CoCrSrP2 (space group I-4m2) / r2SCAN meta-GGA / energy above hull: 0.0 meV/atom / cohesive energy: 4.19 eV/atom / states at Fermi level: 0.42 per eV per atom / unenhanced Sommerfeld coefficient: 4.95 mJ/(mol K²) / density: 4.90 g/cm³
Y<sub>2</sub>CoNi<sub>3</sub>Si<sub>2</sub>Ge<sub>2</sub> (space group I2<sub>1</sub>2<sub>1</sub>2<sub>1</sub>) / PBEsol+DMFT / electronic heat capacity coefficient γ: 21.01 mJ/(mol K²)
tungsten aluminum oxide (WAlO<sub>4</sub>) (space group P2<sub>1</sub>/c) / r2SCAN meta-GGA / mean linear thermal expansion coefficient at 300 K: 3.942 10⁻⁶/K / mean Grüneisen parameter at 300 K: 0.962 / heat capacity at constant pressure at 300 K: 110.22 J/(mol K) / entropy at 298.15 K: 94.92 J/(mol K)
barium iridium oxide (Ba<sub>3</sub>Ir<sub>2</sub>O<sub>9</sub>) (space group R-3c) / r2SCAN meta-GGA / isochoric heat capacity (50 K): 74 J/(mol K) / isochoric heat capacity (100 K): 146 J/(mol K) / isochoric heat capacity (200 K): 234 J/(mol K) / isochoric heat capacity (298 K): 280 J/(mol K) / isochoric heat capacity (600 K): 328 J/(mol K) / isochoric heat capacity (1000 K): 342 J/(mol K)
amorphous B<sub>2</sub>O<sub>3</sub>-doped SiO<sub>2</sub> (11.7 mol% B<sub>2</sub>O<sub>3</sub>) / r2SCAN+rVV10 (remark: a learned potential made the glass; the cells have voids) / vibrational entropy at 300 K: 1.66 k_B per atom / zero-point energy: 110 meV/atom
MnP-type iridium monosilicide (IrSi) (space group Pnma) / r2SCAN, harmonic / ratio of the lowest phonon gap's upper edge to its lower (1 if there is no gap) by r2SCAN: 1.29 / zero-point energy by r2SCAN: 44.0 meV per atom / vibrational entropy at 298 K by r2SCAN: 55.4 J/(mol K)
SrVHO<sub>2</sub> (space group P4/mmm) / r2SCAN meta-GGA / vibrational entropy (50 K): 4.5 J/(mol K) / vibrational entropy (100 K): 21.0 J/(mol K) / vibrational entropy (200 K): 58.5 J/(mol K) / vibrational entropy (298 K): 90.5 J/(mol K) / vibrational entropy (600 K): 160.0 J/(mol K) / vibrational entropy (1000 K): 218.5 J/(mol K)
amorphous Zr<sub>0.69</sub>Hf<sub>0.24</sub>Al<sub>0.07</sub>O<sub>0.79</sub>N<sub>0.79</sub> / r2SCAN+rVV10 (remark: a learned potential made the glass) / vibrational entropy at 300 K: 2.27 k_B per atom / zero-point energy: 69.7 meV/atom